## Ga4P2AsSb (R3m)
HSEsol results
calculated Eg (direct): 0.424 eV

## SrGa₂ (P6/mmm)
DFT (PBE) results
enthalpy of formation: -0.50 eV atom⁻¹